First-principles data

r2SCAN shifted to the HSE06 gap run on monoclinic NaAg₅F₆ (C2/m) finished: calculated energy difference ΔE (absorption onset minus band gap) = 1.15 eV, energy at which direct absorption first reaches 10 per micrometre = 3.61 eV, 589 nm absorption coefficient due to k-conserving transitions = 0.43 per μm, η_max of an ideal 0.5 μm thick solar cell (direct transitions only) = 11.9 %
r2SCAN+rVV10 shifted to the HSE06 gap run on monoclinic Tl₃NdSm₂S₆ (C2/m) (remark: 4f levels left out) finished: calculated energy difference ΔE (absorption onset minus band gap) = 0.82 eV, energy at which direct absorption first reaches 10 per micrometre = 3.77 eV, 589 nm absorption coefficient due to k-conserving transitions = 0.00 per μm, η_max of an ideal 0.5 μm thick solar cell (direct transitions only) = 3.2 %